First-principles data

With r2SCAN+rVV10, we obtain for a (130) slab of Ba4BiS2 [Cmcm] a surface ionization energy of 2.5 eV. Calculations on knorringite (Mg3Cr2Si3O12) with r2SCAN+U yield a magnitude of e²qQ/h at the Cr site of 0.050 MHz, a maximum chromium nuclear quadrupole resonance (NQR) frequency of 0.025 MHz, a V_zz(Si) of -2.04 ×10²¹ V/m², a Si quadrupolar asymmetry parameter η_Q of 0.00, a V_zz(O) of 5.63 ×10²¹ V/m² and an O quadrupolar asymmetry parameter η_Q of 0.53. Calculations on ordered LuW0.5Mo0.5 [P4mm] with BEEF-vdW yield a density of states within about 0.2 eV of the Fermi energy of 0.809 states/eV per atom and a ⟨v_F⟩ of 3.378 10⁵ m/s. With HSE06 hybrid DFT, we obtain for C12H12AgK5N2O22S4 [P-1] a calculated E_gap of 2.9 eV.